Computed values

r²SCAN gives GaAlAs2 in Pm a unit cell volume of 91.27 Å³ and a number of atoms in the cell of 4.
MACE-MPA-0 (machine-learned potential) predicts that ThCr2Si2-type LaCo2P2 in I4/mmm has a conventional cell volume (Z = 2) of 160.3 Å³.
GGA-PBE gives B2Cd3Ni2Ru2 in No. 123 a unit cell volume (Z = 2) of 238.7 Å³ and a volume per atom of 13.26 Å³.
r²SCAN gives Ti2FeCo3 in R-3m a unit cell volume (hexagonal axes) of 228.6 Å³ and a number of atoms in the cell of 18.
MACE-MPA-0 (a learned potential that was trained on PBE), at its own relaxed structure and not DFT's gives InPd2Zr in No. 225 a unit cell volume of 292.6 Å³ and a number of atoms in the cell of 16.
PET-MAD-S 1.6 (machine-learned potential) gives OSn3 in No. 123 a unit-cell volume of 92.23 Å³, a number of atoms in the cell of 4 and a volume per atom of 23.06 Å³.
r²SCAN predicts that MoRe2Ti3 in No. 65 has a cell volume V (Z = 2) of 182.2 Å³ and a volume per atom of 15.18 Å³.
GGA-PBEsol gives Al5As6In in No. 21 a volume of the conventional unit cell of 566.9 Å³, a number of atoms in the cell of 24 and a volume per atom of 23.62 Å³.
PET-OMAD-S (machine-learned potential) predicts that Zr2CO in R3m has a unit cell volume (hexagonal axes) of 149.6 Å³ and a number of formula units Z of 3.
GGA-PBE predicts that CsCl-type RuV has a volume of the conventional unit cell of 27.07 Å³ and a number of atoms in the cell of 2.
HSE predicts that HgPb2S6Sn3 in No. 162 has a unit-cell volume of 298.8 Å³ and a number of atoms in the cell of 12.
r2SCAN+D3(BJ) gives rocksalt scandium mononitride in No. 225 a cell volume of 89.94 Å³, a number of formula units Z of 4 and a volume per atom of 11.24 Å³.
vdW-DF3-opt2 gives Sb2SnTe4 in No. 166 a unit cell volume (hexagonal axes) of 680.6 Å³ and a number of formula units Z of 3.
r²SCAN gives Na3Ca3AsSb2 in P-62m a cell volume V (Z = 1) of 246.5 Å³.
HSE predicts that BeZnSn2As4 in I-4 has a unit cell volume of 379.9 Å³ and a number of atoms in the cell of 16.
r²SCAN gives CoFeSi in No. 62 a unit cell volume of 132.3 Å³ and a number of atoms in the cell of 12.